rock-salt ClK in Fm-3m, No. 225 by r2SCAN meta-GGA => cell volume V (8 atoms) 248.7 Å³, volume per atom 31.09 Å³
O$_5$V$_4$ in I4/m, No. 87 by r2SCAN meta-GGA => cell volume V (Z = 2) 179.1 Å³
PbSi$_5$Sn$_2$ in Pm, No. 6 by GFN1-xTB (tight binding) => cell volume V 211.9 Å³, number of atoms in the cell 8
GaNi$_2$Si$_2$ in P4/mmm, No. 123 by r2SCAN meta-GGA => cell volume V 62.55 Å³, number of formula units Z 1
BGaSb$_2$ in Cm, No. 8 by DFT (PBE) => cell volume V 163.7 Å³, number of atoms in the cell 8
InNi$_2$Sn$_3$ in P4$_2$/mcm, No. 132 by r2SCAN meta-GGA => cell volume V 237.6 Å³, number of atoms in the cell 12
N$_5$NbZr$_4$ in I4/mmm, No. 139 by MACE-MPA-0 (machine-learned potential) => cell volume V (Z = 2) 240.1 Å³, volume per atom 12.01 Å³
Hg$_2$MgTe$_4$Zn in I-42m, No. 121 by r2SCAN meta-GGA => cell volume V 531.4 Å³, number of formula units Z 2, volume per atom 33.21 Å³